Simulation summary

With DFT (r2SCAN), we obtain for CeNi2Si2 (I4/mmm) a formation energy per atom of -0.8 eV per atom.